SrMg2Cu2 [I4/mmm] by r²SCAN -> field gradient Vzz (Sr) 3.39 ×10²¹ V/m², field gradient's asymmetry (Sr) 0.00, quadrupole coupling size (Sr) 25.0 MHz, highest NQR line (Sr) 4.17 MHz, field gradient Vzz (Mg) 0.19 ×10²¹ V/m², field gradient's asymmetry (Mg) 0.00
CuGaZn intermetallic [P4/nmm, no. 129] by WC -> density of states within about 0.2 eV of the Fermi level 0.321 states/eV per atom
Sc8AuGa2 intermetallic [C2/m, no. 12] by r²SCAN -> mean Bader basin volume (Sc) 16.1 Å³, mean Bader basin volume (Au) 40.5 Å³, mean Bader basin volume (Ga) 36.4 Å³
film of W(110) on MgTiO3(0001) (ilmenite structure) by r2SCAN+rVV10 with HSE06 band edges -> electron barrier 0.50 eV
InSiS3 [P-31m, no. 162] by r2SCAN+rVV10 -> computed layer band gap 2.38 eV, computed layer least direct gap 2.48 eV
amorphous Zr16.67Si16.67O66.67 (at.%), Cu interstitial defect, averaged over sites by HSE (remark: this method failed its lab check; a learned potential made the glass; the carrier often lies away from the defect) -> transition level above valence band (+3/+2) 0.36 eV, transition level below conduction band (+3/+2) 5.20 eV
Ir2AgCu3Al2 [R3m] by GGA-PBEsol -> volume 13 Å³ per atom
ordered SnS1.5Se0.5 [Cm, no. 8] by rev-vdW-DF2 -> volume 24 Å³ per atom
HfZr5 intermetallic [P-62m, no. 189] by r²SCAN -> states at the Fermi level per eV per atom of its element (Hf 5d) 0.59, states at the Fermi level per eV per atom of its element (Zr 4d) 0.68
zirconium cobalt arsenide (Zr2CoAs4) [P-4m2, no. 115] by HSE12s+SOC -> computed band gap 0.0 eV
stannite Ag2ZnGeS4 by DD-RSH-CAM -> computed band gap 2.1 eV [experiment: band gap = 2.5 eV (tetragonal)]
Gd2WO6 [P212121], at 300 K by r²SCAN -> cubic forces at classical thermal displacements percent of harmonic 15, four phonon percent of heat carrying phonons scattering 4, tunnelling percent of conductivity 12
potassium tin sulfide (K4SnS4) [P-421c, no. 114] by r2SCAN+rVV10 -> volume 30 Å³ per atom
C15H14BrNO4 [P1] by r2SCAN+rVV10 -> formation energy -0.2 eV per atom
sodium chromium oxide (Na4Cr2O5) [Fddd, no. 70] by PBE+U -> formation energy -1.9 eV per atom
platinum vanadium silicide (PtV2Si2) [P4/mbm, no. 127], in the unit cell of PtNi2Si2 by r²SCAN -> density of states within about 0.2 eV of the Fermi level 0.651 states/eV per atom